First-principles data

Task: estimate the optB86b-vdW result for Ca4Bi2Te3Br2 [P-3m1, no. 164].
Answer: cell volume 370.6 Å³, number of atoms in the cell 11 and volume per atom 33.69 Å³

Q: What does r²SCAN give for Hf2Si [Fddd, no. 70]?
A: The unit cell volume is 893.3 Å³ and the number of formula units Z is 16.

Task: estimate the MACE-MPA-0+D3(BJ) (machine-learned potential) result for GaAl4P5 [I-4m2, no. 119].
Answer: cell volume 403.4 Å³, number of formula units Z 2 and volume per atom 20.17 Å³

Q: What does r²SCAN give for Ti13Ni2 [P-1]?
A: The volume of the conventional unit cell (15 atoms) is 242.6 Å³ and the volume per atom is 16.17 Å³.

Task: estimate the LAK result for CdLaYAl [F-43m, no. 216].
Answer: volume of the unit cell 451.9 Å³ and number of atoms in the cell 16

Q: What does r²SCAN give for HfNbSi4 [P6222]?
A: The volume of the unit cell (Z = 3) is 274.0 Å³.

Q: What does PBE give for YScO3 [Pnma, no. 62]?
A: The unit cell volume is 250.3 Å³ and the number of formula units Z is 4.

Task: estimate the HSE06 result for Cs2Nb2TeSSe4 [P1, no. 1].
Answer: unit cell volume (10 atoms) 356.1 Å³

Task: estimate the PBE result for Li3TlSe3 [Pm-3m, no. 221].
Answer: cell volume V 174.4 Å³ and number of formula units Z 1

Q: What does r²SCAN give for ScRhNiHg [F-43m, no. 216]?
A: The conventional cell volume (Z = 4) is 252.6 Å³ and the volume per atom is 15.79 Å³.

Task: estimate the r2SCAN+rVV10 result for Li3Ge2Cl7 [P1, no. 1].
Answer: unit cell volume 252.0 Å³, number of atoms in the cell 12 and volume per atom 21.00 Å³

Task: estimate the SG4 result for LiCa5Zn5Sn [Imm2, no. 44].
Answer: cell volume V 547.0 Å³ and number of formula units Z 2

Task: estimate the r2SCAN+D3(BJ) result for C7H8S [P21, no. 4].
Answer: unit cell volume (Z = 2) 327.6 Å³

Q: What does PBEsol give for HfTiVN3 [P3m1, no. 156]?
A: The cell volume is 58.39 Å³ and the number of formula units Z is 1.

Q: What does PBEsol give for Al2ZrO5 [Cmcm, no. 63]?
A: The volume of the unit cell (Z = 4) is 356.0 Å³.

Q: What does HSEsol give for Cs16Ag7Nd8VBr48 [I4/mmm, no. 139]?
A: The volume of the unit cell is 5755 Å³, the number of atoms in the cell is 160 and the volume per atom is 35.97 Å³.

Q: What does PBEsol give for NaCoF6 [R-3] (remark: doubtful: two programs disagree under PBEsol)?
A: The volume of the unit cell (hexagonal axes, 24 atoms) is 321.1 Å³ and the volume per atom is 13.38 Å³.

Q: What does r2SCAN-L give for Au3SnBi2 [Fmmm]?
A: The cell volume is 609.9 Å³ and the number of formula units Z is 4.

Q: What does PBE+D3(BJ) give for HfZrTiSe6 [R3, no. 146]?
A: The cell volume (hexagonal axes, Z = 3) is 621.7 Å³.

Task: estimate the r²SCAN result for SrIn2Sn2 [C2/m].
Answer: cell volume V (10 atoms) 293.1 Å³

Q: What does PBE give for MgHgZn3S5 [R3m]?
A: The cell volume (hexagonal axes, 30 atoms) is 660.5 Å³.

Task: estimate the PBE result for bytízite (Cu3SbSe3).
Answer: unit cell volume 597.8 Å³ and number of formula units Z 4

Q: What does PBE+U give for Mg2CoV2O8 [Cmce, no. 64]?
A: The conventional cell volume is 595.9 Å³ and the number of atoms in the cell is 52.

Q: What does r²SCAN give for Ta4MnCo [I422, no. 97]?
A: The unit cell volume is 186.8 Å³ and the number of atoms in the cell is 12.